First-principles data

Within MEAM (force field), MoPt2 (Immm) (+2% biaxial strain in the (010) plane) is found to have a strain energy of 12.22 meV atom⁻¹ and a mean in-plane stress (negative in compression) of 6.523 GPa. Within GGA-PBEsol, Mg$_2$Mo$_4$NiRh$_5$ (I4/mmm, #139) (-1% (001) biaxial strain) (remark: doubtful) is found to have a strain energy of 3.427 meV atom⁻¹. Within PET-OMAD-S (machine-learned potential), IrPdGe (P4/nmm, #129) (+1% (100) biaxial strain) is found to have a strain energy of 2.222 meV atom⁻¹ and a mean in-plane stress (negative in compression) of 2.232 GPa. As$_2$Se$_3$ (C2/m, #12) (ε_[100] = +1.5%, uniaxial) was studied in rVV10, where its strain energy equals 0.630 meV atom⁻¹ and its uniaxial tensile stress (negative in compression) equals 0.515 GPa. Within Buckingham (force field), anatase TiO2 (I41/amd) (+1% uniaxial strain along [110]) is found to have a strain energy of 0.564 meV atom⁻¹ and a uniaxial tensile stress (negative in compression) of 1.595 GPa. MgZnO2 (P-4m2) (-4.5% biaxial strain in the (001) plane) was studied in GGA-PBEsol, where its strain energy equals 18.08 meV atom⁻¹ and its mean in-plane stress (negative in compression) equals -5.533 GPa. Within GGA-PBEsol, BaHfAsPO8 (Cm) (+1.6% biaxial strain in the (100) plane) is found to have a strain energy of 3.285 meV atom⁻¹ and a mean in-plane stress (negative in compression) of 2.351 GPa. Within vdW-DF-cx, chalcopyrite CuInS2 (I-42d) (+1.5% biaxial strain in the (001) plane) is found to have a strain energy of 2.602 meV atom⁻¹ and a mean in-plane stress (negative in compression) of 0.998 GPa. Sc$_2$Ni$_9$Ga (P4/mmm, #123) (-2.4% (001) biaxial strain) was studied in MACE-MPA-0 (machine-learned potential), where its strain energy equals 9.076 meV atom⁻¹ and its mean in-plane stress (negative in compression) equals -5.063 GPa. Within MACE-MPA-0 (machine-learned potential), ErTiSi (P4/nmm, #129) (+1.6% (110) biaxial strain) is found to have a strain energy of 7.866 meV atom⁻¹ and a mean in-plane stress (negative in compression) of 3.790 GPa. Within PET-MAD-S 1.6 (machine-learned potential), LiCu$_2$BiS$_4$ (I$\bar{4}$2m, #121) (-1.5% (001) biaxial strain) is found to have a strain energy of 1.516 meV atom⁻¹ and a mean in-plane stress (negative in compression) of -0.789 GPa. Sc$_2$InAlN$_4$ (R3m, #160) (+1.5% (0001) biaxial strain) was studied in r²SCAN, where its strain energy equals 7.292 meV atom⁻¹ and its mean in-plane stress (negative in compression) equals 7.251 GPa. Within GGA-PBEsol, MgGeN$_2$ (R$\bar{3}$m, #166) (ε_[11$\bar{2}$0] = +0.5%, uniaxial) is found to have a strain energy of 0.266 meV atom⁻¹ and a uniaxial tensile stress (negative in compression) of 1.936 GPa. SiGe$_7$ (P$\bar{4}$m2, #115) (-3% [110] uniaxial strain, lateral dimensions fixed) was studied in DFT-LDA, where its strain energy equals 8.286 meV atom⁻¹ and its uniaxial tensile stress (negative in compression) equals -3.969 GPa. In$_2$GaN$_3$ (P$\bar{3}$m1, #164) (+1.5% [0001] uniaxial strain, lateral dimensions fixed) was studied in GFN1-xTB (tight binding), where its strain energy equals 1.581 meV atom⁻¹ and its uniaxial tensile stress (negative in compression) equals 2.414 GPa. Mn4Co8ZnIn3 (Pm-3m) (+1% biaxial strain in the (110) plane, other dimensions held) was studied in r²SCAN (remark: doubtful), where its strain energy equals 2.358 meV atom⁻¹ and its mean in-plane stress (negative in compression) equals 2.763 GPa.